Simulation summary

| Crystal | Space group | Case | Theory | Result |
|---|---|---|---|---|
| LaAuOSe | Cmme | absolute temperature 300 K | r²SCAN | median group velocity of heat-carrying phonons along the direction of lowest thermal conductivity 1.5 km s⁻¹; τ_median of heat carriers along the axis of smallest κ 29 ps |
| Ti₃Te | Pm3̄n | - | PET-MAD-S 1.6 (machine-learned potential) | ΔHf -0.5 eV atom⁻¹ |
| thallium(I) oxide (Tl₂O) | R3̄m | - | HSE06 | calculated smallest direct gap 1.38 eV |
| Sc₄NiZnGa₂ | R3̄m | - | r²SCAN | colour parameter L* 75; CIELAB a* -1; CIELAB yellow-blue coordinate b* 0.00; CIELAB chroma C* 1 |
| MgIn2O4 | Imma | - | r²SCAN | mean vibrational wavenumber of the Mg sublattice 316 1/cm; mean vibrational wavenumber of the In sublattice 175 1/cm; mean vibrational wavenumber of the O sublattice 435 1/cm |
| CaSnGe | Cmcm | - | r²SCAN | volume per atom 26 Å3/atom |
| MgZrN₂ | R3̄m | external pressure of 15 GPa | r²SCAN | volume per atom 11 Å3/atom |
| C₂₆H₃₄N₈NiO₆S₂ | P1̄ | - | r2SCAN+rVV10 | energy above the convex hull 272 meV per atom; cohesive energy of the solid 4.64 eV atom⁻¹; density 1.56 g/cm^3 |